First-principles data

intermetallic NiAuIn (Imma)
functional: PBEsol+DMFT
electronic heat capacity coefficient γ: 3.915 mJ/(mol K²)

intermetallic Co3NiAl3 (R3m), (11-20) slab, 4.0 Å thick film
functional: PBEsol+DMFT
electronic heat capacity coefficient γ: 171.99 mJ/(mol K²)

intermetallic VRh3 (R-3m)
functional: PBEsol+DMFT
electronic heat capacity coefficient γ: 6.408 mJ/(mol K²)

intermetallic Sc2IrNi3 (R-3m)
functional: PBEsol+DMFT
electronic heat capacity coefficient γ: 18.396 mJ/(mol K²)

Sc3TiIr4 (P4/mmm)
functional: PBEsol+DMFT
electronic heat capacity coefficient γ: 8.088 mJ/(mol K²)

intermetallic MnAl12 (Im-3), -1.5% [111] uniaxial strain
functional: PBEsol+DMFT
electronic heat capacity coefficient γ: 7.63 mJ/(mol K²)

intermetallic Ni3CuAl4 (Pmmm)
functional: PBEsol+DMFT
electronic heat capacity coefficient γ: 6.568 mJ/(mol K²)

chromium phosphide CrP4, slab cut parallel to the (001) plane, roughly 11 Å in thickness, outermost P sites occupied by Sb
functional: PBEsol+DMFT
electronic heat capacity coefficient γ: 10.335 mJ/(mol K²)

titanium zinc indium nitride Ti4ZnInN2 (P-6m2)
functional: PBEsol+DMFT
electronic heat capacity coefficient γ: 12.648 mJ/(mol K²)

intermetallic Co2Cu3Al2 (R3m)
functional: PBEsol+DMFT
electronic heat capacity coefficient γ: 62.601 mJ/(mol K²)

yttrium nickel boride YNi2B2 (Fddd)
functional: PBEsol+DMFT
electronic heat capacity coefficient γ: 6.375 mJ/(mol K²)

zirconium molybdenum nitride Zr4MoN5 (R-3m)
functional: PBEsol+DMFT
electronic heat capacity coefficient γ: 12.21 mJ/(mol K²)